Computed values

When Ba3Er2P4S16 (space group Pbcn) is calculated with BEEF-vdW, the E_form is -1.23 eV atom⁻¹.
When rhombohedral Pb3Sn2S4Se (space group No. 160) is calculated with PET-OMAD-S (machine-learned potential), the E_form is -0.51 eV atom⁻¹.